Calculated properties

## SmMn2O5 (Pbam)
r2SCAN+U results
remark: 4f levels left out
energy above the convex hull: 0.0 meV atom⁻¹
crystal density: 6.22 g/cm^3
M_tot (excl. 4f): 0.00 μB per formula unit
lab value: density 6.25 g/cm³ (X-ray)